Calculated properties

DFT-PBEsol gives Ag5AuIn2 (C222) a unit cell volume (Z = 2) of 283.9 Å³ and a volume per atom of 17.74 Å³.
DFT-PBE gives PbSnO3 (R3m, #160) a unit cell volume (hexagonal axes) of 216.2 Å³ and a number of formula units Z of 3.
DFT-r2SCAN predicts that Zn2MnO3 (P-3m1, #164) has a unit cell volume (6 atoms) of 60.99 Å³ and a volume per atom of 10.16 Å³.
DFT-r2SCAN gives Ba3Ga3N5 (C2/c, #15) a unit cell volume of 1533 Å³ and a number of formula units Z of 8.